Calculated properties

We ran SevenNet-l3i5 (machine-learned potential) on V6AlSn (space group Pm-3) and found that its unit-cell volume (Z = 1) is 117.4 Å³.
We ran PET-OMAD-S (machine-learned potential) on MgCdSTe (space group P3m1, trigonal) and found that its unit-cell volume (4 atoms) is 113.8 Å³.
When TbTiSi (terbium titanium silicide) (space group P4/nmm, tetragonal) is calculated with r2SCAN, the unit-cell volume is 124.6 Å³ and the number of atoms in the cell is 6.
When intermetallic BaAg2Zn2 (space group I4/mmm, tetragonal) is calculated with r2SCAN, the unit-cell volume (Z = 2) is 231.5 Å³.
We ran r2SCAN+rVV10 on SnIr2TeS2 (space group P21, monoclinic) and found that its unit-cell volume (12 atoms) is 222.8 Å³ and its volume per atom is 18.57 Å³.
We ran r2SCAN on Al3Zr (space group P4/mmm) and found that its unit-cell volume (Z = 1) is 70.85 Å³.
When intermetallic PtRu5Al6 (space group Cmmm, orthorhombic) is calculated with MACE-MPA-0 (machine-learned potential), the unit-cell volume is 327.7 Å³ and the number of atoms in the cell is 24.
We ran MACE-MPA-0 (machine-learned potential) on intermetallic Nb4Mo2Co7 (space group R3m, rhombohedral) and found that its unit-cell volume (hexagonal axes, 39 atoms) is 525.2 Å³.
We ran LDA on AgBr (space group F-43m) and found that its unit-cell volume is 219.1 Å³ and its number of atoms in the cell is 8.
We ran r2SCAN on Y2O2S (space group P63/mmc, hexagonal) and found that its unit-cell volume is 165.1 Å³ and its number of atoms in the cell is 10.
When tolbachite (CuCl2) (space group C2/m, monoclinic) is calculated with PET-OMat (a learned potential that was trained on PBE), at its own relaxed structure and not DFT's, the unit-cell volume (6 atoms) is 152.9 Å³.
When intermetallic ZrTaGa (space group Imma, orthorhombic) is calculated with rMS-RPBEl, the unit-cell volume is 224.7 Å³, the number of formula units Z is 4 and the volume per atom is 18.72 Å³.
We ran HSE06 on La3MnInS7 (space group P63) (remark: not the ground state) and found that its unit-cell volume (Z = 2) is 574.8 Å³.
We ran r2SCAN+rVV10 on Sr2CaCu2 (space group R-3m) and found that its unit-cell volume (hexagonal axes) is 504.6 Å³, its number of formula units Z is 3 and its volume per atom is 33.64 Å³.
We ran r2SCAN on InSn2SbO8 (space group C2/m) and found that its unit-cell volume is 291.6 Å³ and its number of formula units Z is 2.
When SrCu2GeS4 (space group P3221, trigonal) is calculated with r2SCAN+rVV10, the unit-cell volume (24 atoms) is 489.1 Å³.